Simulation summary

Crystal & Space group & Case & expt. & Functional & SCPH vibrational entropy S$_{vib}$ at 300 K (r2SCAN-corrected potential) [J/(mol K)] & SCPH stabilisation temperature with a machine-learned force field corrected to the r2SCAN level [K] & Degree of anharmonicity σ at 300 K from SCPH with a machine-learned potential corrected to r2SCAN, neglecting zero-point vibrations \\
\hline
Y$_3$AlO & Pm$\bar{3}$m, #221 & temperature: 300 & - & self-consistent phonons (a learned potential corrected by r²SCAN, on DFT's structure as the potential relaxed it when warm) & 153.5 & 0.0 & 0.16 \\
Os$_5$AlSi$_4$ & P4/mmm, #123 & temperature: 300 & - & self-consistent phonons (a learned potential corrected by r²SCAN, on DFT's structure as the potential relaxed it when warm) & 264 & 0.0 & 0.20 \\
AgCa$_{2}$N & Cmcm & temperature: 300 & - & self-consistent phonons (a learned potential corrected by r²SCAN, on DFT's structure as the potential relaxed it when warm) & 126.4 & 50 & 0.26 \\
SmS & Fm-3m & temperature: 300 & standard entropy = 81.2 J/(mol K) (cubic, 298 K) & self-consistent phonons (a learned potential corrected by r²SCAN, on DFT's structure as the potential relaxed it when warm) & 67.2 & 0.0 & 0.20 \\
Tl$_2$ScInS$_4$ & P$\bar{3}$m1, #164 & temperature: 300 & - & self-consistent phonons (a learned potential corrected by r²SCAN+rVV10, on DFT's structure as the potential relaxed it when warm) & 303.2 & 0.0 & 0.26 \\
BaSr2(PO4)2 & R-3m & temperature: 300 & - & self-consistent phonons (a learned potential corrected by r²SCAN, on DFT's structure as the potential relaxed it when warm) & 265 & 0.0 & 0.18 \\
Tl2PtSiS4 & I4/mcm & temperature: 300 & - & self-consistent phonons (a learned potential corrected by r²SCAN+rVV10, on DFT's structure as the potential relaxed it when warm) & 294.4 & 0.0 & 0.22 \\
TaS & P$\bar{6}$m2, #187 & temperature: 300 & - & self-consistent phonons (a learned potential corrected by r²SCAN, on DFT's structure as the potential relaxed it when warm) & 58.2 & 0.0 & 0.20 \\
skutterudite Ge$_3$Ir$_2$Se$_3$ & - & temperature: 300 & - & self-consistent phonons (a learned potential corrected by r²SCAN+rVV10, on DFT's structure as the potential relaxed it when warm) & 244.8 & 0.0 & 0.15 \\
GeIrSe & P2$_1$/c, #14 & temperature: 300 & - & self-consistent phonons (a learned potential corrected by r²SCAN+rVV10, on DFT's structure as the potential relaxed it when warm) & 89.7 & 0.0 & 0.13 \\
LiTiO$_2$ & I4$_1$/amd, #141 & temperature: 300 & - & self-consistent phonons (a learned potential corrected by r²SCAN, on DFT's structure as the potential relaxed it when warm) & 58.4 & 0.0 & 0.23 \\